infinite-layer SrCuO2 (P4/mmm) | r²SCAN | volume of the unit cell 52.64 Å³ | number of atoms in the cell 4